* Al2O3 in Pbcn: diffusion Monte Carlo on cohesion (with LDA's fixed nodes) cohesive energy E_coh from diffusion quantum Monte Carlo 6.34 eV/atom; vs observed: Al2O3 (phase not stated): cohesive energy = 3076 kJ/mol (298.15 K, enthalpy of atomisation at 298 K)
* Al3Sr3N5 in P-1: diffusion Monte Carlo on cohesion (with LDA's fixed nodes) cohesive energy E_coh from diffusion quantum Monte Carlo 4.871 eV/atom
* Rb2TeSe4 in C2/m: diffusion Monte Carlo on cohesion (with LDA's fixed nodes) cohesive energy E_coh from diffusion quantum Monte Carlo 2.77 eV/atom